Q: What does mBEEF give for thortveitite (Sc2Si2O7) (C2/m) (-3% biaxial strain in the (100) plane)?
A: The calculated E_g is 5.0 eV.

Q: What does HSE06 give for monoclinic NbBeCaN3 (P2_1/m)?
A: The calculated E_g is 1.7 eV.

Task: estimate the r2SCAN result for trigonal Pb3SSe2 (P-3m1).
Answer: calculated E_g 0.7 eV

Q: What does r2SCAN give for orthorhombic Al2AgCa6 (Immm)?
A: The calculated E_g is 0.0 eV.

Q: What does HSE06 give for monoclinic SnAgF5 (C2/c)?
A: The calculated E_g is 3.3 eV.

Q: What does HSE06 give for rhombohedral HfHgF6 (R-3)?
A: The calculated E_g is 5.8 eV.

Experiment gives GaAs (F-43m) a band gap of 1.43 eV (zincblende).
Task: estimate the an optimally tuned hybrid with spin-orbit coupling result for GaAs (gallium monoarsenide).
Answer: calculated E_g 1.2 eV

Q: What does HISS give for orthorhombic ordered Ga0.25Al0.75P0.5As0.5 (Amm2)?
A: The calculated E_g is 2.2 eV.

Task: estimate the optB86b-vdW result for the (100) surface of Ru2CuAl3 (P4/nmm) (10.6 Å film).
Answer: calculated E_g 0.0 eV

Task: estimate the HSE06 result for LuAsO4 (I41/a).
Answer: calculated E_g 5.9 eV

Task: estimate the AM05 result for the orthorhombic Ga2Co (010) surface (Fddd) (slab thickness = 4.3 Å).
Answer: calculated E_g 0.0 eV

Task: estimate the HSE06 result for RbUI4 (C2/m).
Answer: calculated E_g 2.1 eV

Q: What does sX-LDA give for a nanosheet of Bi2Pb2S5 (2L, θ = 180°, S aligned over a deeper S atom)?
A: The calculated E_g is 1.0 eV.

As measured, BaS (Fm-3m) has a band gap of 3.8 eV (rock salt, indirect).
Q: What does HSE06 give for rocksalt barium monosulfide?
A: The calculated E_g is 3.1 eV.

Task: estimate the HSE06 result for rhombohedral ULi7S6 (R3).
Answer: calculated E_g 3.0 eV

Task: estimate the r2SCAN+rVV10 result for monoclinic SnY6P2Te3 (C2/m).
Answer: calculated E_g 0.0 eV